Ga<sub>2</sub>STe<sub>3</sub>Zn (P1, No. 1) by r2SCAN+rVV10 -> E_above_hull 29 meV per atom, E<sub>coh</sub> per atom 3.15 eV per atom, crystallographic density D<sub>x</sub> 5.31 g/cm^3, heat of formation with spin-orbit effects included -0.524 eV per atom